DFT results

Calculations on tetragonal Zr₃Si(100) deposited on tetragonal BaSrTi₂O₆(110) [perovskite (100)] with r²SCAN+rVV10 yield a shortest distance across of 2.15 Å and an interface dipole of -0.52 eV.

With r²SCAN+rVV10, we obtain for hexagonal Er(101̄0) deposited on TiO₂(112) [I4₁/amd] a shortest distance across of 2.15 Å and an interface dipole of -1.77 eV.

Calculations on P-3m1 Mg3Nb6O11(01-12) on P-4m2 InGaSb2(001) [zincblende (100)] with r²SCAN+rVV10 yield a shortest distance across of 2.11 Å.

With r²SCAN+rVV10, we obtain for cubic NiSi₂(111) deposited on orthorhombic AlTaO₄(010) a shortest distance across of 1.80 Å and an interface dipole of 1.68 eV.

With r²SCAN+rVV10, we obtain for monoclinic Pt₅Se₄(001) deposited on cubic KMgH₃(110) a shortest distance across of 1.64 Å and an interface dipole of 1.79 eV.

Calculations on hexagonal Ti₂AlN(0001) deposited on hexagonal BN(0001) with r²SCAN+rVV10 yield a shortest distance across of 2.37 Å and an interface dipole of 2.04 eV.

With r²SCAN+rVV10, we obtain for P63/mmc Er(10-10) on P63/mmc BN(0001) a shortest distance across of 2.50 Å and an interface dipole of 1.14 eV.

With r²SCAN+rVV10, we obtain for TaN(101̄0) [P6̄m2] deposited on orthorhombic KAs(001) a shortest distance across of 2.96 Å and an interface dipole of 3.35 eV.

With r²SCAN+rVV10, we obtain for hexagonal Cr₂AlC(0001) deposited on cubic Bi₄Ge₃O₁₂(100) a shortest distance across of 1.80 Å and an interface dipole of -0.427 eV.

With r²SCAN+rVV10, we obtain for P6222 NbSi2(0001) on I41md NbAs(001) a shortest distance across of 2.58 Å.

With r²SCAN+rVV10, we obtain for cubic C(110) deposited on monoclinic La₂SiO₅(100) a shortest distance across of 1.45 Å.

With r²SCAN+rVV10, we obtain for cubic AuZn(100) deposited on orthorhombic Ba₂ZnBi₂(010) a shortest distance across of 2.83 Å and an interface dipole of 2.29 eV.